First-principles data

## Pb(NO3)F (Amm2)
r²SCAN+rVV10 results
total spin moment: 0.00 μB per formula unit

## MnFe2Co (Imm2)
r2SCAN meta-GGA results
remark: another spin order may be lower
total spin moment: 10.27 μB per formula unit